Calculations on Rb2ScTe3O12 (R-3m) with HSE06 yield a calculated bandgap Eg for a single spin orientation of 3.84 eV.
With r²SCAN, we obtain for the (110) face of AuCu3-type YbSn3 a work function φ of 3.60 eV.
With r2SCAN+D3(BJ)-ATM, we obtain for MgZnSb2O7 (C2) a static dielectric constant ε0 of 10.6.
Calculations on interstitial Fe in amorphous TiO2 (mean over sites, Fermi level at the valence band's top, against bcc Fe) with r²SCAN (remark: the same calculation in HSE06 failed its lab check; a learned potential made the glass) yield a formation energy of the defect with charge +4 of -7.10 eV, a formation energy of the defect with charge +3 of -6.39 eV, a formation energy of the defect with charge +2 of -4.56 eV, a formation energy of the defect with charge +1 of -1.79 eV and a formation energy of the defect with charge 0 of 1.16 eV.
Calculations on Sr3Pd4Bi4 (Immm) with r2SCAN+rVV10 yield an average partial charge on strontium by Bader partitioning of 1.43 e, an average partial charge on palladium by Bader partitioning of -0.70 e and an average partial charge on bismuth by Bader partitioning of -0.37 e.
With r2SCAN+U, we obtain for the (011) surface of Rb2NaCoF6 (Immm) (ending in half a plane of Na over Rb, from the bulk band edges) a surface ionisation energy of 5.93 eV.
Calculations on a WSe2(0001) (P63/mmc)/CdS(0001)A (P63mc) stack with r2SCAN+rVV10 with HSE06 band edges yield a valence band offset ΔEv (positive if lower in CdS) of 0.845 eV and a conduction band offset ΔEc (positive if lower in CdS) of 0.0691 eV. Experiment gives the interface of WSe2 with CdS (wurtzite) a valence band offset of 0.6 eV (WSe2's edge is the higher, textured CdS(0001) film on WSe2(0001), photoemission).
With r²SCAN, we obtain for Y3ScZn (Cmcm) a density of states at the Fermi level of 0.96 per eV per atom.
With r2SCAN+rVV10, we obtain for TaNi2Te2S (P21/m) an interlayer distance in the bulk crystal of 6.65 Å and a shortest interlayer contact distance d_min of 3.60 Å.
Calculations on a B-on-Ge substitution in Sr2GaGeN (P21/m) with HSE06 (remark: further charges may be stable) yield an acceptor ionization energy (0/−) of 0.10 eV and a transition level ε(0/−) measured down from the CBM of 0.39 eV.
With r2SCAN+rVV10, we obtain for C23H32O6 (P1) a compression modulus of 16 GPa.
With r²SCAN, we obtain for Y3Zn2Ga4 (C2/m) a n(Y 4d) per atom summed over filled states of 2.2, a mean energy of the filled yttrium 4d states measured from the Fermi level of -2.15 eV, a n(Zn 3d) per atom summed over filled states of 9.9, a mean energy of the filled zinc 3d states measured from the Fermi level of -7.53 eV, a n(Ga 4s) per atom summed over filled states of 1.1 and a mean energy of the filled gallium 4s states measured from the Fermi level of -6.86 eV.